Compound	Space group	System	Method	Remark	Result
CrNi2Si3	Pmc21	-	DFT (r2SCAN)	-	real part of the dielectric function at 633 nm 9.3; imaginary part of the dielectric function at 633 nm 17
Ba6Rh2PtAg	R3	-	DFT (r2SCAN)	metallic, and in good metals electrons carry most of the heat	K/μ 2.97; speed of longitudinal sound waves 2.54 km/s; transverse sound velocity 1.22 km/s; average speed of sound 1.38 km/s; Debye temperature (Θ_D) 121 K; glass limit of κ_lat 0.24 W m⁻¹ K⁻¹
Ta2RhPt	I4/mmm	-	DFT (r2SCAN)	-	EFG asymmetry parameter η at the Ta site 0.00; EFG V_zz (Rh) -2.97 ×10²¹ V/m²; EFG asymmetry parameter η at the Rh site 0.00
monoclinic zirconium(IV) oxide	-	complex of an yttrium substitutional on zirconium and an aluminum substitutional on zirconium	PBE0	the host may rearrange around Al_Zr–Y_Zr(0); the host may rearrange around Al_Zr(+1)	association energy for Al_Zr⁺¹ + Y_Zr⁻¹ → (Al_Zr–Y_Zr)⁰ (energy released on pairing) 1.70 eV
rhombohedral ferric fluoride	-	-	r2SCAN+U+rVV10	-	net spin moment 0.00 μB/atom
La3Cu2Ag	P4/mmm	-	DFT (r2SCAN)	-	compression modulus 55 GPa
TaRh2Zn	I4/mmm	-	DFT (r2SCAN)	-	reflectance at 450 nm 51 %; reflectance at 550 nm 51 %; reflectance at 633 nm 50 %; reflectance at 650 nm 49 %
ScIn(PO4)2	I-4m2	-	DFT (r2SCAN)	-	mean Bader atomic volume of scandium 8.2 Å3; mean Bader atomic volume of indium 10.4 Å3; mean Bader atomic volume of phosphorus 2.7 Å3; mean Bader atomic volume of oxygen 13.1 Å3
CdSO4·H2O	P21/c	-	r2SCAN+SOC	-	spin-splitting energy ΔE (VB) 0.00 meV; VB spin-splitting coefficient α 0.00 eV Å; conduction-band spin splitting 0.00 meV; CB spin-splitting coefficient α 0.00 eV Å
Al2BiAs	I-42d	-	AFQMC on cohesion (with the RPA's size correction)	-	cohesive energy from auxiliary-field quantum Monte Carlo 3.47 eV/atom; proportion of the cohesion energy arising from correlation effects 47 %
SrCo2(PO4)2	P-1	at 300 K	r2SCAN+U	-	a-axis κ_ph within one 100 nm crystallite 1.9 W m⁻¹ K⁻¹; lattice thermal conductivity along the b axis within a single 100 nm grain 1.6 W m⁻¹ K⁻¹; intragrain lattice thermal conductivity along c for a grain size of 100 nm 1.6 W m⁻¹ K⁻¹
Ba3Ge2Si2Te	P21/m	-	r2SCAN+rVV10	-	compression modulus 31 GPa
Mo0.75Cr0.25	Im-3m	substitutionally disordered alloy	DFT (r2SCAN)	-	energy of mixing 95.3 meV atom⁻¹; regular solution parameter Ω 0.508 eV per shared site; net spin moment m_s 0.00 μB/atom; volumetric mass density 9.42 g cm⁻³; relative excess volume V^E/V_Vegard 0.2 %
CaPd8Cu4	I4/mmm	-	DFT (r2SCAN)	-	product of resistivity and electron mean free path along the least favourable axis 15.6 ×10⁻¹⁶ Ω m²
SmCu2Ge2	I4/mmm	-	DFT (r2SCAN)	-	volumetric mass density 8.22 g cm⁻³; energy relative to the most stable decomposition products -84 meV atom⁻¹; DOS(E_F) 0.24 per eV per atom
Cu2MgSiTe3S	Cm	hole transport	r2SCAN+SOC	The undoped crystal's own electrons and holes change the coefficient by 10 μV/K or more up to 10¹⁸ per cm³ at 900 K, and the second set's often at heavier doping and lower temperature too. Those values hang on the gap, and on giving electrons and holes the same relaxation time. r2SCAN usually makes a gap too narrow. HSE06 gives these bands a gap of 1.62 eV	thermoelectric power (TEP) at 900 K with doping of 1e+18 per cubic centimetre 677 uV/K; thermoelectric power (TEP) at 900 K with doping of 1e+19 per cubic centimetre 497 uV/K; thermoelectric power (TEP) at 900 K with doping of 1e+20 per cubic centimetre 309 uV/K; thermoelectric power (TEP) at 900 K with doping of 1e+21 per cubic centimetre 154 uV/K